First-principles data

Compound & Symmetry & Functional & Remark & Result \\
\hline
alpha-UO3 & P-3m1 & hybrid DFT (HSE06) & - & volume of the conventional unit cell (4 atoms) 50.00 Å³ \\
Li3As & Pm-3m & MACE-MPA-0 (machine-learned potential) & - & unit cell volume 62.29 Å³; number of formula units Z 1; volume per atom 15.57 Å³ \\
orthorhombic PbLiOBr & #62 & DFT (r2SCAN) & - & cell volume 363.8 Å³; number of formula units Z 4; volume per atom 22.74 Å³ \\
Na2Hf6Ga3N4 & P3m1 & r²SCAN+rVV10 & - & volume of the conventional unit cell 240.2 Å³; number of atoms in the cell 15 \\
AlTi$_2$C MAX phase & #194 & DFT (r2SCAN) & - & unit cell volume 110.8 Å³; number of atoms in the cell 8 \\
Mg2ScN & R-3m & PET-MAD-S 1.6 (machine-learned potential) & - & cell volume (hexagonal axes, Z = 3) 209.6 Å³ \\
trigonal PtSnTiSe$_6$ & #149 & rVV10 & doubtful: it relaxed to a cell whose proportions differ from the given one's by over 8% & conventional cell volume 220.7 Å³; number of atoms in the cell 9 \\
Mg7S2Se3Te2 & R3m & hybrid DFT (HSE06) & - & cell volume V (hexagonal axes, 42 atoms) 1142 Å³ \\
hexagonal niobium nitride & #186 & MS2 & - & volume of the conventional unit cell (4 atoms) 51.98 Å³ \\
cubic SrTiO3 & Pm-3m & DFT (PBEsol) & - & unit cell volume (5 atoms) 59.08 Å³; volume per atom 11.82 Å³ \\
La3SbO7 & Cmcm & r²SCANh & - & volume of the unit cell 657.4 Å³; number of formula units Z 4 \\
MnCrN2 & P4/mmm & DFT (r2SCAN) & - & volume of the unit cell 36.20 Å³; number of atoms in the cell 4 \\